DFT results

1. monoclinic Ag2ZnSiSe2Te2 [C2, No. 5], +2% uniaxial strain along [100]: DFT (r2SCAN) lattice constant a 14.21 Å, lattice constant b 5.773 Å, lattice constant c 5.770 Å, density 5.556 g/cm³, mean distance to the nearest neighbour 2.479 Å, shortest distance from Ag to its first shell of neighbours 2.667 Å
2. KNa2Au3SbP [R3m], +0.8% biaxial strain in the (0001) plane: DFT (r2SCAN) lattice constant a 5.931 Å, lattice constant c 19.88 Å, density 6.817 g/cm³, mean distance to the nearest neighbour 2.751 Å, shortest distance from Sb to its first shell of neighbours 2.706 Å, longest distance from Sb to its first shell of neighbours 2.706 Å